Calculated properties

Task: estimate the PET-MAD-S 1.6 (machine-learned potential) result for the Ag-Cu-Al compound AgCu₂Al₃ in P-3m1, no. 164.
Answer: cell volume 84.94 Å³ and number of formula units Z 1

Task: estimate the MACE-MPA-0 (machine-learned potential) result for Ga₃N₂P in Cmc2₁, no. 36.
Answer: conventional cell volume 343.1 Å³ and number of formula units Z 4

Task: estimate the PBEsol result for the copper titanium tungsten oxide Cu₂TiWO₆ in R-3, no. 148.
Answer: volume of the unit cell (hexagonal axes, Z = 3) 310.8 Å³

Task: estimate the r2SCAN+rVV10 result for the lithium aluminum titanium oxide LiAlTiO₄ in Pmc2₁, no. 26.
Answer: volume of the conventional unit cell (14 atoms) 131.3 Å³

Q: What does PET-MAD-S 1.6+D3(BJ) (machine-learned potential) give for potassium chloride (KCl)?
A: The unit cell volume (Z = 4) is 242.2 Å³.

Task: estimate the r²SCAN result for the gallium aluminum carbide GaAl₂C in R-3m, no. 166.
Answer: unit cell volume (hexagonal axes, 12 atoms) 175.8 Å³

Task: estimate the r²SCAN result for cubic yttrium(III) oxide in Ia-3, no. 206.
Answer: unit cell volume (80 atoms) 1194 Å³ and volume per atom 14.93 Å³

Task: estimate the r²SCAN result for the lithium technetium oxide LiTcO₃ in R3c, no. 161.
Answer: unit cell volume (hexagonal axes, 30 atoms) 294.9 Å³

Task: estimate the PBE result for Ge₂SiO₆ in C2, no. 5.
Answer: unit cell volume 251.6 Å³, number of atoms in the cell 18 and volume per atom 13.98 Å³

Task: estimate the PET-OMAD-S (machine-learned potential) result for the Nb-Mo-Al compound Nb₂MoAl in Ama2, no. 40.
Answer: cell volume V (16 atoms) 260.0 Å³

Task: estimate the PBEsol result for BaMgIn3Ga in P3m1.
Answer: volume of the conventional unit cell (6 atoms) 159.8 Å³

Q: What does PBEsol give for Rb₂CaF₂I₂ in I4/mmm, no. 139?
A: The unit cell volume is 398.4 Å³ and the number of formula units Z is 2.

Task: estimate the r²SCAN result for the silver nickel selenide AgNi₂Se₃ in P-3m1, no. 164.
Answer: volume of the unit cell 220.6 Å³, number of formula units Z 2 and volume per atom 18.38 Å³

Task: estimate the PET-MAD-S 1.6 (machine-learned potential) result for zincblende titanium monocarbide.
Answer: unit cell volume 104.9 Å³ and number of atoms in the cell 8

Task: estimate the PBEsol+D3(BJ) result for NaBiF4 in R-3m.
Answer: conventional cell volume (hexagonal axes, 18 atoms) 264.7 Å³ and volume per atom 14.70 Å³

Task: estimate the r²SCAN result for the ruthenium copper silicide RuCu₃Si₃ in P2₁/m, no. 11.
Answer: volume of the unit cell 370.2 Å³ and number of atoms in the cell 28

Task: estimate the HSE06 result for the hafnium zirconium nitride Hf₄ZrN₄ in I4/m, no. 87.
Answer: conventional cell volume (18 atoms) 232.8 Å³

Task: estimate the PBEsol result for Li₆S₂Se in I4/mmm, no. 139.
Answer: volume of the conventional unit cell 285.5 Å³ and number of formula units Z 2

Q: What does PET-OMat-S (machine-learned potential) give for BaPt2As in I-42d?
A: The unit cell volume (16 atoms) is 457.4 Å³.

Q: What does MACE-MPA-0 (machine-learned potential) give for BaTiSe3 in Pm-3m?
A: The cell volume V is 129.6 Å³ and the number of formula units Z is 1.

Task: estimate the HSE06+D3 result for C28H30O2S2 in P-1.
Answer: conventional cell volume 588.7 Å³, number of formula units Z 1 and volume per atom 9.495 Å³

Q: What does MACE-MPA-0 (machine-learned potential) give for the rhodium nickel indium boride Rh₂NiInB in P4/mmm, no. 123?
A: The volume of the unit cell is 67.14 Å³, the number of atoms in the cell is 5 and the volume per atom is 13.43 Å³.

Task: estimate the r²SCAN result for cubic strontium stannate in Pm-3m, no. 221.
Answer: unit-cell volume 67.09 Å³ and number of atoms in the cell 5

Q: What does HSE06 give for BaS₂O₆ in Pa-3, no. 205?
A: The conventional cell volume is 564.1 Å³ and the number of formula units Z is 4.

Q: What does PBEsol give for the Cr-Ni-Pd compound CrNi₂Pd in P4/mmm, no. 123?
A: The cell volume V is 47.51 Å³ and the number of atoms in the cell is 4.

Q: What does optB88-vdW give for NbReSe2Te2 in P3m1?
A: The cell volume V (Z = 1) is 145.7 Å³ and the volume per atom is 24.28 Å³.

Q: What does vdW-DF2 give for the iridium platinum silicide IrPt₃Si₈ in Pm-3m, no. 221?
A: The unit-cell volume is 211.8 Å³ and the number of atoms in the cell is 12.

Task: estimate the mBEEF result for the indium aluminum arsenide InAl₃As₄ in I-42m, no. 121.
Answer: unit cell volume 385.3 Å³ and number of formula units Z 2

Q: What does r2SCAN+D3(BJ) give for AlInSi₂O₆ in P312, no. 149?
A: The conventional cell volume is 125.5 Å³, the number of formula units Z is 1 and the volume per atom is 12.55 Å³.

Q: What does r²SCAN give for AlSiP in P3m1, no. 156?
A: The unit cell volume is 123.2 Å³, the number of atoms in the cell is 6 and the volume per atom is 20.54 Å³.

Q: What does SevenNet-l3i5 (machine-learned potential) give for the Ba-Pd-Au compound Ba₄PdAu in C2/c, no. 15?
A: The volume of the unit cell (24 atoms) is 1170 Å³.

Task: estimate the SevenNet-0 (machine-learned potential) result for the copper manganese antimonide CuMnSb in I-4m2, no. 119.
Answer: volume of the conventional unit cell (6 atoms) 113.9 Å³